DFT results

Calculations on BaTlPSe4 (P2_1/m) with r²SCAN+rVV10 yield a Tl 6s orbital occupancy per atom of 1.9, an occupied Tl 6s band centre relative to the VBM of -4.19 eV, a Tl 6p orbital occupancy per atom of 1.0, a Ba 5p orbital occupancy per atom of 6.0, an occupied Ba 5p band centre relative to the VBM of -12.35 eV and a P 3p orbital occupancy per atom of 3.0.
With DFT-HSE06, we obtain for a complex of Mg on the Zn site and F in an interstitial position in indium gallium zinc oxide (InGaZnO4) (P2/m) (atomically ordered alloy) (remark: Mg_Zn–F_i(+1) can rearrange into a lower defect; Mg_Zn–F_i can rearrange into a lower defect; the host may rearrange around Mg_Zn–F_i(+1); another spin is within 0.1 eV) a spin magnetic moment in the +1 charge state of 2 μ_B.
With r²SCAN+rVV10, we obtain for MoTiTe3F (P3m1) a bulk/shear modulus ratio of 1.54, a longitudinal speed of sound of 3.39 km s⁻¹, a transverse acoustic velocity of 2.00 km s⁻¹, a mean sound velocity vm of 2.22 km s⁻¹, a Debye temperature of 234 K and a κ_min of 0.52 W/(m K).
Calculations on an Al self-interstitial in CuPt-ordered AlGaAs2 with r²SCAN with HSE06 band edges yield a (+/0) defect level above the top of the valence band of 1.70 eV and a (+/0) defect level below the bottom of the conduction band of 0.01 eV.
With DFT-r2SCAN, we obtain for CdAg2GeS4(001) surface (I-42m) an E_vac − E_VBM of 5.37 eV.
Calculations on Al7Sr2Si (P-4m2) with DFT-r2SCAN yield an unscreened Drude ħω_p of 4.62 eV, a lowest principal unscreened plasma frequency of 1.46 eV, a lowest plasmon energy of 13.05 eV, an αs (opaque sample) of 38 %, a visible light transmission (VLT) through a 10 nm film of 14 % and a width of the hyperbolic frequency range of 0.33 eV.
Calculations on CaCo3As2 (C2/m) with DFT-r2SCAN yield a net magnetization of 0.58 T and a spin polarization of the density of states at the Fermi level of -11 %.
With DFT-PBEsol, we obtain for InPO4 (I41/amd) (remark: without LO-TO splitting) a top zone-centre optical mode of 1030 cm^-1.
Calculations on Zn2Na2O3 (P2_1/c) with r²SCAN with spin–orbit coupling yield a thermoelectric power of the undoped crystal at 900 K of -663 μV/K.
With DFT-HSE06, we obtain for Ti2TaMo3 (Cmmm) a computed band gap of 0.00 eV.
With r²SCAN with HSE06 band edges, we obtain for TiSi on β-Ga2O3(001) (remark: this method failed its lab check) a Schottky barrier to the conduction band of 0.01 eV and a Schottky barrier to the valence band of 4.17 eV.
Calculations on Fe3MnTe4 (Cm) with r²SCAN shifted to the HSE06 gap yield a n∞ of 3.06, a clamped-ion dielectric permittivity ε(∞) of 9.37, a real refractive index (589 nm) of 3.47, a birefringence in the long-wavelength limit of 0.077, a birefringence at a wavelength of 589 nm of 0.922 and a direct absorption onset at α = 1 μm⁻¹ of 1.55 eV.
Calculations on Cu4Pt5Co (P4/mmm) with DFT-r2SCAN (remark: metallic, and in good metals electrons carry most of the heat) yield a bulk/shear modulus ratio of 2.91, a longitudinal speed of sound of 4.44 km s⁻¹, a transverse acoustic velocity of 2.15 km s⁻¹, a mean sound velocity vm of 2.42 km s⁻¹, a Debye temperature of 303 K and a κ_min of 0.86 W/(m K).
With DFT-r2SCAN, we obtain for TlVF6 (R-3) (on the lattice of TlCrF6) (remark: doubtful) a computed direct gap Eg,dir of 1.789 eV.
Calculations on ScAl3N4 (Pm) with DFT-r2SCAN yield an a-axis length of 5.043 angstrom, a lattice parameter b of 3.202 angstrom, a c of 5.609 angstrom, a density of 3.336 g/cm³, a mean distance to the closest neighbouring atom of 1.903 angstrom and a conventional-cell β of 90.32 deg.
With DFT-r2SCAN, we obtain for Al3LaSi2 (P6/mmm) a shear modulus of 44.5 GPa, an E of 114 GPa, a Poisson coefficient of 0.28, a density of 4.06 g/cm³, a hydrostatic bulk modulus of 85.5 GPa and an AU of 0.08.
Calculations on LaAl2CmO6 (Imm2) with r²SCAN shifted to the HSE06 gap yield a n∞ of 2.04, a clamped-ion dielectric permittivity ε(∞) of 4.15, a real refractive index (589 nm) of 2.07, a birefringence in the long-wavelength limit of 0.027, a birefringence at a wavelength of 589 nm of 0.028 and an Abbe number Vd of 47.
With DFT-r2SCAN, we obtain for BaSn(PO4)2 (C2/m) a clamped-ion dielectric permittivity ε(∞) of 2.78, an ionic dielectric constant of 6.94, a real part of the refractive index of 1.67, an optical birefringence of 0.036, a normal-incidence reflectance below the band gap of 0.063 and an electronic polarisability of 15.2 Å³ per formula unit.
With DFT-PBEsol, we obtain for Pb2PdLaSi (I4mm) a mean density of states in a window of roughly ±0.2 eV centred on EF of 0.292 states/eV per atom, a GH of 25.98 GPa, a Hill-averaged Young's modulus of 70.08 GPa, an elastic tensor component C11 of 107.8 GPa, an elastic tensor component C12 of 60.04 GPa and an elastic tensor component C13 of 64.23 GPa.
Calculations on C5H3ClN2O2 (P1) (at 4 GPa) with rVV10 yield a lowest q = 0 optical phonon frequency ν_opt (minus sign if imaginary) of 82.04 cm^-1.
Calculations on zircon-type ThSiO4(110)/orthorhombic Cu2ZnSiS4(110), lattice match 2 with r²SCAN+rVV10 with HSE06 band edges yield a valence band offset of ThSiO4 with respect to Cu2ZnSiS4 of -3.39 eV and a conduction band offset of ThSiO4 with respect to Cu2ZnSiS4 of 0.716 eV.
Calculations on MnAgZn (P4/nmm) with DFT-r2SCAN yield a Vzz(Mn) of -0.56 ×10²¹ V/m², a Mn quadrupolar asymmetry parameter ηQ of 0.00, a Mn quadrupolar coupling magnitude of 4.45 MHz, a position of the highest-frequency peak in the manganese NQR spectrum of 1.33 MHz, a Vzz(Ag) of 0.41 ×10²¹ V/m² and an Ag quadrupolar asymmetry parameter ηQ of 0.00.
With DFT-HSE06, we obtain for Sb2SeS2(0001) surface (R-3m) (outermost layer S, subsurface Sb, from the bulk band edges) a surface EA of 5.06 eV.
Calculations on Ag2Au3 (I4/mmm) with DFT-r2SCAN yield an average Bader volume of Ag of 15.7 Å³ and an average Bader volume of Au of 18.5 Å³.